Calculated properties

Within PBEsol, orthorhombic MnFe3PtNi3 [Imm2] (remark: another spin order may be lower) is found to have a net moment per formula unit of 12.17 μB.
CaNiO2 [P4/mmm] was studied in WC, where its net magnetic moment equals 0.40 μB per formula unit.
Within HSE06, monoclinic Pt7AuO16 [C2/m] is found to have a total spin moment of 1.00 μB per formula unit.
triclinic Y17Ir6SbO36 [P1] was studied in r2SCANh, where its total spin moment per formula unit equals 0.00 μB.
Within r2SCAN, Mg17AlTe18 [P2/m] is found to have a total spin moment per formula unit of 0.00 μB.
Within PBE, Nb6Co11B5 [C2/m] (remark: another spin order may be lower) is found to have a magnetic moment of 7.72 μB per formula unit.
Within r2SCAN, triclinic LiSr4GdAg6(AsO4)6 [P-1] (remark: the magnetic order is undecided) is found to have a net moment per formula unit of 7.00 μB.
hexagonal PdIn [P6/mmm] was studied in r2SCAN, where its total magnetic moment per formula unit equals 0.00 μB.
Within r2SCAN, monoclinic Sr2Fe2BiAsN [Cm] is found to have a total magnetic moment of 0.09 μB per formula unit.
trigonal NiMn2O6 [P-31m] was studied in r2SCAN+U+rVV10, where its net magnetic moment equals 6.00 μB/formula unit.
Within LDA+U, trigonal Gd2Pd6In [P-3m1] (remark: another spin order may be lower) is found to have a total magnetic moment per formula unit of 14.28 μB.
monoclinic TiO(NO3)2 [P21/m] was studied in r2SCAN+rVV10, where its magnetic moment equals 0.00 μB per formula unit.
Within r2SCAN+rVV10, hexagonal WTe [P63/m] is found to have a total spin moment of 0.00 μB per formula unit.
Within r2SCAN, trigonal Rb16K7InRh8Cl48 [P-3m1] is found to have a total spin moment of 0.00 μB per formula unit.
monoclinic CsCoCrF6 [C2/m] was studied in r2SCAN+U, where its net moment equals 0.00 μB/formula unit.
NaCl3 [R-3m] was studied in r2SCAN, where its total spin moment equals 0.00 μB/formula unit.
rhombohedral Ag2Bi4Te7 [R-3m] was studied in r2SCAN+rVV10, where its net moment equals 0.00 μB/formula unit.
Within r2SCAN, tetragonal Zr5Os3C [P4/mmm] is found to have a net moment per formula unit of 0.00 μB.
SrCuO3 [Pm-3m] was studied in r2SCAN (remark: the magnetic order is undecided), where its net magnetic moment equals 0.36 μB/formula unit.
trigonal Ca3Ga3Ge2SbO14 [P321] was studied in PBEsol, where its M_tot per f.u. equals 0.00 μ_B.
Within r2SCAN, NbFeIrNi [P2/m] (remark: another spin order may be lower) is found to have a total magnetic moment of 1.83 μB per formula unit.
Within r2SCAN, InAlSnCl6 [Pc] is found to have a total spin moment of 0.00 μB per formula unit.
Within r2SCANh, orthorhombic BaGe2O5 [Cmce] is found to have a net moment of 0.00 μB/formula unit.
Within r2SCAN, MgCu2-type BaRh2 is found to have a magnetic moment of 0.57 μB per formula unit.
NiIrZnGa [F-43m] was studied in r2SCAN, where its magnetic moment equals 0.13 μB/formula unit.
Within r2SCAN, trigonal CaPtTeO6 [P312] is found to have a M_tot per f.u. of 0.00 μ_B.
monoclinic SmNi2Sn2 [P21/m] was studied in PBE (remark: 4f moments left out), where its magnetic moment equals 0.00 μB per formula unit.
wurtzite-derived Zn2PN3 was studied in r2SCAN+rVV10, where its magnetic moment per formula unit equals 0.00 μB.
Within AM05+U, monoclinic Eu4Pt [P2/m] (remark: another spin order may be lower) is found to have a magnetic moment per formula unit of 29.02 μB.
orthorhombic Yb2NiH [Cmcm] was studied in r2SCAN (remark: the magnetic order is undecided), where its magnetic moment equals 0.33 μB/formula unit.
Within r2SCAN, Sc2TiAl [P4/mmm] is found to have a total magnetic moment per formula unit of 2.5 μB.
Within r2SCAN+rVV10, orthorhombic MgZn3O4 [Pmn21] is found to have a magnetic moment per formula unit of 0.00 μB.